## Sr4SbPBr2 in #11
DFT (PBEsol) results
formation energy: -1.6 eV/atom

## Ba2CdF6 in P-3m1
r2SCAN meta-GGA results
formation energy: -3.6 eV/atom